Computed values

| Compound | Symmetry | Case | Method | Remark | Result |
|---|---|---|---|---|---|
| hexagonal PW | P6̄m2, hexagonal | - | r²SCAN | - | colour parameter L* 72; colour parameter a* 3; color parameter b* 3; chroma (C*ab) 4 |
| hexagonal Al₃Rh | P6₃/mmc, hexagonal | - | r²SCAN | - | bulk modulus K 148 GPa |
| rhombohedral AlAsCdSe | R3m, rhombohedral | lithium at the cadmium position (Li_Cd) | DD-RSH-CAM | further charges may be stable | (1-/0) charge transition level above the VBM 0.46 eV; (1-/0) charge transition level below the CBM 1.88 eV |
| triclinic C₈H₈ClCuN₂ | P1̄, triclinic | - | r2SCAN + SOC | - | valence-band spin-splitting energy 0.00 meV; spin-splitting coefficient αVB 0.00 eV Å; SOC-induced conduction-band spin splitting 0.00 meV; spin-splitting parameter α of the conduction band 0.00 eV Å |
| Ca4P2Se | Fd-3m | - | r2SCAN+rVV10 shifted to the HSE06 gap | - | refractive index n (λ → ∞) 2.28; optical permittivity ε_opt 5.20; refractive index at 589 nm 2.50; energy at which direct absorption first reaches 1 per micrometre 2.95 eV; calculated absorption onset relative to the band gap 0.95 eV; energy at which direct absorption first reaches 10 per micrometre 3.09 eV |
| rhombohedral NbSn₂Ta₄ | R3̄m, rhombohedral | - | r²SCAN | - | formation energy from the elements -0.03 eV per atom |
| monoclinic Se₄SiSn₂ | P2₁/m, monoclinic | - | HSE06 | - | calculated VBM–CBM gap 1.33 eV |
| K2ZrS4 | Pbca | - | r2SCAN+rVV10 | - | bulk modulus K 26 GPa |
| MoCoP | Pnma | - | r²SCAN | - | elastic shear modulus 131 GPa; E-modulus 338 GPa |
| Ca5GeSe6 | C2/m | holes | HSE06 + SOC | - | S at carrier concentration 1e+18 cm⁻³ and T = 900 K 758 uV/K; S at carrier concentration 1e+19 cm⁻³ and T = 900 K 560 uV/K; S at carrier concentration 1e+20 cm⁻³ and T = 900 K 362 uV/K; S at carrier concentration 1e+21 cm⁻³ and T = 900 K 165 uV/K |
| tetragonal CoHfPd₂ | P4/mmm, tetragonal | - | r²SCAN | - | DOS at EF 0.32 per eV per atom |
| tetragonal La₂O₇Sc₂Sr | I4/mmm, tetragonal | - | HSE06 | - | calculated minimum direct band gap 5.11 eV; calculated density 5.55 g/cm3; decomposition energy ΔEd (compound minus competing phases) 44 meV/atom |